DFT results

* Ag₄SeO₅ (space group I4/m, tetragonal), on the lattice of Ag4TeO5: PBEsol theoretical bandgap 0.00 eV